DFT results

DFT-r2SCAN predicts that PtS (platinum monosulfide) (space group P4<sub>2</sub>/m) (T/K = 600) has a lattice thermal conductivity along the a axis of 14 W/m-K, a b-direction phonon thermal conductivity k<sub>ph</sub> of 14 W/m-K and a κ<sub>ph</sub> ∥ c of 13 W/m-K.

DFT-r2SCAN gives Ga<sub>2</sub>SeS<sub>2</sub> (space group Cc) a F<sub>vib</sub>(50 K) of 37 meV per atom, a F<sub>vib</sub>(100 K) of 34 meV per atom, a F<sub>vib</sub>(200 K) of 16 meV per atom, a F<sub>vib</sub>(298 K) of -11 meV per atom, a F<sub>vib</sub>(600 K) of -137 meV per atom and a F<sub>vib</sub>(1000 K) of -363 meV per atom.

r2SCAN+U gives ScFeBa<sub>2</sub>O<sub>6</sub> (space group Fm-3m) (T/K = 300) a frequency at which the normalised accumulated lattice thermal conductivity for 100 nm crystallites reaches 50% of 93 cm^-1 and a frequency at which the normalised accumulated lattice thermal conductivity for 100 nm crystallites reaches 90% of 287 cm^-1.

r2SCAN+U gives Ba6Y3Cu6Co3O22 (space group P2/m) an average net Bader charge per Ba atom of 1.58 e, an average net Bader charge per Y atom of 2.24 e, an average net Bader charge per Cu atom of 1.11 e, an average net Bader charge per Co atom of 1.54 e and an average net Bader charge per O atom of -1.25 e.

DFT-r2SCAN gives AlTa<sub>3</sub>C<sub>4</sub> (space group Pm-3m) a crystal density of 11.87 g/cc, a decomposition energy (negative if stable) of 101 meV per atom, a cohesive energy E<sub>c</sub> of 7.70 eV atom⁻¹ and a D(E<sub>F</sub>) of 0.21 per eV per atom.

DFT-PBEsol predicts that CoPt<sub>2</sub>TiGe<sub>2</sub> (space group P-6m2) (at 9 GPa) has a net spin moment of 0.11 Bohr magnetons per atom.

a hydrogen-like model (on r2SCAN's band mass) gives scandium substituting for silicon in ZnCu<sub>2</sub>SiTe<sub>2</sub>Se<sub>2</sub> (space group C2) (remark: a hydrogen-like estimate) an acceptor CTL w.r.t. VBM of 0.05 eV and a depth of the defect's deepest level from the nearer band edge of 0.05 eV.

DFT-PBEsol gives CsKCu2Cd2S4 (space group Cmm2) a formation energy of -0.70 eV atom⁻¹.

HSE06+SOC gives hole carriers in AgYOTe (space group P4/nmm) a Seebeck coefficient (1e+18 cm⁻³ doping, 600 K) of 626 μV K⁻¹, a Seebeck coefficient (1e+19 cm⁻³ doping, 600 K) of 432 μV K⁻¹, a Seebeck coefficient (1e+20 cm⁻³ doping, 600 K) of 264 μV K⁻¹ and a Seebeck coefficient (1e+21 cm⁻³ doping, 600 K) of 118 μV K⁻¹.

DFT-r2SCAN gives Co<sub>2</sub>FeW (space group P4/mmm) a CIELAB lightness of 85, a CIELAB a* of -1, a CIE b* of 3 and a CIE 1976 a,b chroma of 3.

r2SCAN+DMFT at 600 K with J = 1 eV, paramagnetic gives Sr3Fe2O7 (space group I4/mmm) (j: 1.0, double counting: following, bands: r2scan, kelvin: 600) a paramagnetic DMFT band gap of 0.0 eV, a maximum single-axis long-lived local moment of the paramagnetic phase from DMFT of 3.83 μ_B and a largest equal-time local moment ⟨m_z²⟩^(1/2) from dynamical mean-field theory (DMFT) of 3.982 μ_B.

DFT-r2SCAN gives MgSn3 (space group Pm-3m) an ε<sub>1</sub> at 633 nm of -35 and an absorptive part ε<sub>2</sub> of the complex permittivity for 633 nm light of 13.